First-principles data

We ran band alignment in G0W0 (on r2SCAN's bands) on a Ba2CdTe3(001) slab (space group Pnma, #62) (remark: from the mean of two faces 1.0 eV apart) and found that its surface ionization energy (G0W0) is 5.77 eV and its electron affinity χ of the lowest-energy surface from G_0W_0 is 3.08 eV.
When a BaPr2Lu2O7(100) slab (space group Cmc21, #36) (against: Si) is calculated with band alignment in G0W0 (on r2SCAN's bands) (remark: from the mean of two faces 0.5 eV apart; 4f levels left out), the surface ionization energy (G0W0) is 5.24 eV, the surface G0W0 electron affinity is -0.89 eV, the G0W0 conduction band offset at the most stable surface relative to silicon is 5.51 eV, the G0W0 hole injection barrier from silicon at the most stable surface is -0.70 eV and the G₀W₀ limiting barrier height for carriers from silicon is -0.70 eV.
We ran band alignment in G0W0 (on r2SCAN's bands) on an alpha-bismuth tetratitanate(100) slab and found that its surface ionization energy (G0W0) is 7.15 eV and its electron affinity χ of the lowest-energy surface from G_0W_0 is 3.33 eV.
When a NbVO5(101) slab (space group Pnma, #62) is calculated with band alignment in G0W0 (on r2SCAN's bands), the surface ionization energy (G0W0) is 9.61 eV and the electron affinity χ of the lowest-energy surface from G_0W_0 is 5.55 eV.